* CdZn3Te4 (P-43m): r2SCAN meta-GGA bandgap at T = 300 K calculated with r²SCAN+rVV10 1.43 eV